Simulation summary

compound, space group, system, theory, remark, surface ionization potential [eV]
orthorhombic CdTmCsTe3 (011) surface, Cmcm, "Cd-terminated, with Te beneath, from the bulk band edges", DFT-HSE06, 4f levels left out, 4.96
monoclinic CoNa2GeO4 (010) surface, Pc, "O-terminated, with NaCo, O and O beneath, from the bulk band edges", DFT-HSE06, -, 5.50
monoclinic HfMnCa2O6 (001) surface, P21/c, "terminated by 2 O, with MnHf beneath, from the bulk band edges", r2SCAN+U, -, 6.64
orthorhombic SrGeOSe2 (102) surface, P212121, -, r2SCAN+rVV10, -, 5.87